First-principles data

r2SCAN meta-GGA run on tetragonal TiCr2Pd9 (P4/mmm) finished: unit cell volume (Z = 1) = 177.1 Å³
r2SCAN meta-GGA run on rutile tantalum dioxide finished: unit cell volume (6 atoms) = 70.26 Å³
SevenNet-0 (machine-learned potential) run on rocksalt yttrium arsenide (Fm-3m) finished: unit cell volume = 199.6 Å³, number of formula units Z = 4
AM05 run on cubic neodymium hexaboride (Pm-3m) finished: unit cell volume (7 atoms) = 69.30 Å³, volume per atom = 9.900 Å³